First-principles data

* C₆H₄ClNO₂ [P1̄, #2]: HSE06+D3 volume of the conventional unit cell (28 atoms) 313.5 Å³
* WNiAl3 [I4mm]: rev-vdW-DF2 volume of the conventional unit cell 140.6 Å³, number of formula units Z 2
* Sr4Ca6Pd3Ir [P1]: PET-MAD-S 1.6 (machine-learned potential) volume of the conventional unit cell 444.0 Å³, number of formula units Z 1
* GeMnO₅Sn [C2/c, #15]: r2SCAN+U volume of the conventional unit cell 393.0 Å³, number of atoms in the cell 32